Simulation summary

When W3Ir on amorphous ZrO2 is calculated with r²SCAN with HSE06 band edges (remark: a learned potential made the glass; doubtful), the E_F − E_v at the interface is 3.81 eV.

We ran PET-MAD-S 1.6 (machine-learned potential) on ScGe (scandium monogermanide) [Cmcm, #63] (+1.6% isotropic strain within the (001) plane) and found that its mean atomic volume is 20 Å³ per atom.